Computed values

We ran r²SCAN on La$_2$BC [P4$_2$/m] and found that its unit cell volume (Z = 4) is 387.7 Å³. When CoF$_4$ [Cmce] is calculated with r²SCAN, the volume of the conventional unit cell (20 atoms) is 248.2 Å³. When NaWAsO$_6$ [P312] is calculated with r²SCAN, the unit cell volume (9 atoms) is 111.7 Å³. We ran PBEsol on WRh$_2$ [Cmcm] and found that its unit cell volume is 169.1 Å³ and its number of atoms in the cell is 12.